Cs3SrNp2O9 (P3m1) was studied in r2SCAN+U, where its E_hull equals 83 meV per atom and its volumetric mass density equals 6.87 g cm⁻³.

Cl2Ni7O18Te6 (R-3, #148) was studied in r2SCAN+U, where its E_hull equals 0.0 meV per atom, its volumetric mass density equals 5.22 g cm⁻³ and its formation enthalpy with spin-orbit coupling equals -1.202 eV atom⁻¹.

Within r2SCAN+rVV10, Br6RbSe2 (C2/c, #15) is found to have an E_hull of 117 meV per atom, a cohesive energy Ec of 2.16 eV atom⁻¹ and a volumetric mass density of 3.55 g cm⁻³.

KTlSe (potassium thallium selenide) (P21/m, #11) was studied in r2SCAN+rVV10, where its E_hull equals 0.0 meV per atom, its cohesive energy Ec equals 2.87 eV atom⁻¹, its volumetric mass density equals 5.31 g cm⁻³ and its formation enthalpy with spin-orbit coupling equals -0.853 eV atom⁻¹.

BLiS3Sr (Pnma, #62) was studied in r²SCAN, where its E_hull equals 0.0 meV per atom, its cohesive energy Ec equals 4.52 eV atom⁻¹ and its volumetric mass density equals 2.75 g cm⁻³.

Within r²SCAN, InB3O6 (C2) is found to have an E_hull of 43 meV per atom, a cohesive energy Ec of 6.17 eV atom⁻¹ and a volumetric mass density of 3.37 g cm⁻³.

Within r²SCAN, HfZrIr2Sb2 (hafnium zirconium iridium antimonide) (Pm, #6) is found to have an E_hull of 0.0 meV per atom, a cohesive energy Ec of 6.31 eV atom⁻¹, a volumetric mass density of 11.84 g cm⁻³ and a formation enthalpy with spin-orbit coupling of -1.067 eV atom⁻¹.

KLiBeCl4 (potassium lithium beryllium chloride) (P21/m, #11) was studied in r²SCAN, where its E_hull equals 25 meV per atom, its cohesive energy Ec equals 3.58 eV atom⁻¹ and its volumetric mass density equals 2.05 g cm⁻³.